{"formula": "K2MgCrF6", "sg": "I4/mmm", "xc": "LDA+U", "volume of the conventional unit cell [Å³]": 258.7, "number of formula units Z": 2, "volume per atom [Å³]": 12.94}
{"formula": "Ca2MnB10", "sg": "Pbam", "xc": "DFT-r2SCAN", "volume of the conventional unit cell (26 atoms) [Å³]": 268.6}
{"formula": "Pd3Ge4", "sg": "R-3m", "xc": "DFT-r2SCAN", "volume of the conventional unit cell (hexagonal axes) [Å³]": 365.4, "number of atoms in the cell": 21, "volume per atom [Å³]": 17.40}
{"formula": "Mg4GeSiO8", "sg": "F-43m", "xc": "DFT-r2SCAN", "volume of the conventional unit cell [Å³]": 542.8, "number of atoms in the cell": 56}
{"formula": "AgBSe2", "sg": "C2/c", "xc": "DFT-r2SCAN", "volume of the conventional unit cell (Z = 4) [Å³]": 349.5}
{"formula": "15R-ZnS", "sg": "R3m", "xc": "DFT-r2SCAN", "volume of the conventional unit cell (hexagonal axes) [Å³]": 587.5, "number of atoms in the cell": 30, "volume per atom [Å³]": 19.58}
{"formula": "NiNb2O6", "sg": "Pbcn", "xc": "r2SCAN+U", "volume of the conventional unit cell (36 atoms) [Å³]": 403.2}
{"formula": "YZrPt2", "sg": "P4/mmm", "xc": "DFT-PBEsol", "volume of the conventional unit cell (Z = 1) [Å³]": 78.03}
{"formula": "MoSSe", "sg": "P-6m2", "xc": "DFT (LDA)", "volume of the conventional unit cell [Å³]": 109.3, "number of formula units Z": 2}
{"formula": "NpSnCl6", "sg": "R-3", "xc": "r2SCAN+U", "volume of the conventional unit cell (hexagonal axes, Z = 3) [Å³]": 727.0, "volume per atom [Å³]": 30.29}
{"formula": "SrCaPd2O6", "sg": "Amm2", "xc": "MACE-MPA-0 (machine-learned potential)", "volume of the conventional unit cell [Å³]": 243.3, "number of formula units Z": 2}
{"formula": "MoWF10", "sg": "P-1", "xc": "rVV10", "volume of the conventional unit cell (12 atoms) [Å³]": 166.1}
{"formula": "BaMn2Sb2", "sg": "I4/mmm", "xc": "HSEsol", "volume of the conventional unit cell [Å³]": 278.0, "number of atoms in the cell": 10}
{"formula": "ZrCuGa", "sg": "P-6m2", "xc": "DFT-HSE06", "volume of the conventional unit cell (Z = 2) [Å³]": 99.92}
{"formula": "Sn2Cd2PbSeTe4", "sg": "Cmmm", "xc": "DFT-PBEsol", "volume of the conventional unit cell [Å³]": 1165, "number of formula units Z": 4}
{"formula": "Cu3VSeS3", "sg": "R3m", "xc": "DFT (LDA)", "volume of the conventional unit cell (hexagonal axes) [Å³]": 446.4, "number of formula units Z": 3, "volume per atom [Å³]": 18.60}